Computed values

formula & symmetry & method & result \\
\hline
InSrBa2 & #123 & GGA-PBEsol & volume of the unit cell (Z = 1) 185.2 Å³ \\
δ-TaN & Fm-3m & LAK & volume of the unit cell 87.44 Å³; number of formula units Z 4; volume per atom 10.93 Å³ \\
Sc2P & #129 & vdW-DF-cx & volume of the unit cell (Z = 2) 109.4 Å³ \\
C8H4Cl2O2 & #15 & DFT-LDA & volume of the unit cell 683.7 Å³; number of atoms in the cell 64 \\
TiSi2O6 & C222 & GGA-PBE & volume of the unit cell (Z = 2) 287.7 Å³; volume per atom 15.99 Å³ \\
Sn4AgAu2 & #166 & HSE03+SOC & volume of the unit cell (hexagonal axes, Z = 3) 504.4 Å³ \\
BiInO2Se & I4mm & SevenNet-l3i5 (machine-learned potential) & volume of the unit cell 178.8 Å³; number of atoms in the cell 10; volume per atom 17.88 Å³ \\
NbCoTe2 & #64 & GGA-PBE & volume of the unit cell 768.6 Å³; number of atoms in the cell 32; volume per atom 24.02 Å³ \\
CuGeAsSe & R3m & TM & volume of the unit cell (hexagonal axes) 255.7 Å³; number of formula units Z 3; volume per atom 21.31 Å³ \\
Ti4CrN5 & I4/m & SevenNet-l3i5 (machine-learned potential) & volume of the unit cell (Z = 2) 189.5 Å³ \\
TaSnS2 & #194 & r²SCAN+rVV10 & volume of the unit cell 165.8 Å³; number of atoms in the cell 8 \\
Pd3CeK2S6 & #69 & r²SCAN+rVV10 & volume of the unit cell (96 atoms) 2267 Å³ \\